Calculated properties

K4Si23 clathrate | r²SCAN | unit cell volume (54 atoms): 1088 Å³
Lu4FeZn3 (P4/mmm) | GAM | cell volume V (Z = 1): 171.7 Å³ | volume per atom: 21.47 Å³
MgTaIr2 (I4/mmm) | r²SCAN | unit cell volume (8 atoms): 123.1 Å³
Ti5Al4 (P63/mcm) | GGA-PBEsol | unit-cell volume: 286.7 Å³ | number of formula units Z: 2 | volume per atom: 15.93 Å³
L21 CrMn2Al | GGA-PBEsol (remark: doubtful) | cell volume V (16 atoms): 181.0 Å³
Ba(IO3)2·H2O (C2/c) | r2SCAN+rVV10 | conventional cell volume (48 atoms): 696.0 Å³
Hg2BiBr (R3m) | DFT-LDA | unit cell volume (hexagonal axes, 12 atoms): 422.7 Å³ | volume per atom: 35.22 Å³
KYOS (Pmm2) | LAK | volume of the unit cell (4 atoms): 108.4 Å³ | volume per atom: 27.11 Å³
lithium monoboride (Pn-3m) | r²SCAN | cell volume: 193.0 Å³ | number of formula units Z: 10
K3Tc4O12 (P4/mmm) | r2SCAN+rVV10 | unit cell volume (19 atoms): 225.3 Å³ | volume per atom: 11.86 Å³
BaFe4O7 (Pmmn) | r2SCAN+U | unit-cell volume: 320.2 Å³ | number of atoms in the cell: 24
Sn3Si2Ge (Cm) | DFT-LDA | unit cell volume: 313.6 Å³ | number of atoms in the cell: 12
U2N2Te (I4/mmm) | MACE-MPA-0 (machine-learned potential) | cell volume (10 atoms): 186.5 Å³ | volume per atom: 18.65 Å³
Ba3Bi4O9 (R32) | MACE-MPA-0 (machine-learned potential) | cell volume V (hexagonal axes, 48 atoms): 1025 Å³
Cd2NiC10N4O8H14Cl4 (P-1) | PET-OMat-S (machine-learned potential) | unit cell volume: 554.2 Å³ | number of atoms in the cell: 43
Sc2Ti2O7 (Fd-3m) | HSEsol | conventional cell volume: 913.4 Å³ | number of formula units Z: 8
Cs4MgP2 (R-3m) | r2SCAN+rVV10 | conventional cell volume (hexagonal axes): 943.5 Å³ | number of formula units Z: 3
Heusler Ni2TiGa (Fm-3m) | r²SCAN | cell volume (Z = 4): 198.4 Å³
D019 WIr3 (P6_3/mmc) | HSEsol | volume of the unit cell (Z = 2): 112.1 Å³ | volume per atom: 14.01 Å³
Ru2AgCu3 (Amm2) | BEEF-vdW | volume of the conventional unit cell (12 atoms): 169.4 Å³ | volume per atom: 14.12 Å³
BaBiO2(IO3) (Cmc2_1) | HSE | cell volume V: 618.9 Å³ | number of formula units Z: 4
Ba3C (Cmme) | HSE | unit-cell volume: 706.8 Å³ | number of atoms in the cell: 16 | volume per atom: 44.17 Å³
Ba2OI2 (Ibam) | MACE-MPA-0 (machine-learned potential) | unit cell volume (20 atoms): 746.1 Å³
Lu2ZnGa2O7 (P6_3mc) | r²SCAN | cell volume (24 atoms): 286.6 Å³